Ni2PtAl3 in Cmmm, at the lattice parameters of Ni2CuAl3; HSE; electronic density of states near the Fermi level (within about 0.2 eV): 0.275 states/eV per atom